First-principles data

- CoC4H2O4·3H2O (space group Cc): r2SCAN+rVV10 (remark: the magnetic order is undecided) magnetic moment 3.0 μB per formula unit
- rock-salt TaC: r²SCAN magnetic moment 0.00 μB/formula unit
- KAgV2O6 (space group C2/c): PBE+U magnetic moment per formula unit 0.00 μB
- CsTlC₄O₄ (space group #8): r²SCAN magnetic moment 0.00 μB/formula unit
- ScZr2Bi (space group I-4): r2SCAN+rVV10 (remark: the magnetic order is undecided) net magnetic moment 0.46 μB per formula unit
- Zr₃CoZn (space group #34): r²SCAN magnetic moment per formula unit 0.00 μB
- SrAcSn2O6 (space group Imm2): PBE magnetic moment 0.00 μB/formula unit
- CuCdO₂ (space group #88): r2SCAN+U (remark: the magnetic order is undecided) magnetic moment 0.00 μB/formula unit
- RbMnO₂ (space group #2): r²SCAN magnetic moment 0.00 μB/formula unit
- CsMo₃Se₃ (space group #176): HSE06 total magnetic moment per formula unit 0.00 μB
- Li₂Fe₂W₃O₁₂ (space group #60): r²SCAN total magnetic moment per formula unit 0.00 μB
- KNbO3 (space group Amm2): r²SCAN magnetic moment 0.00 μB per formula unit
- Sn₂SbVO₆ (space group #25): LDA (remark: another spin order may be lower) net magnetic moment 0.65 μB/formula unit
- VTaSe4 (space group P2/c): HSE06 (remark: another spin order may be lower) net moment 2.01 μB/formula unit
- CoPtNi₂Al₄ (space group #99): LDA magnetic moment per formula unit 0.00 μB
- SnSe (space group #129): PBE total magnetic moment 0.00 μB per formula unit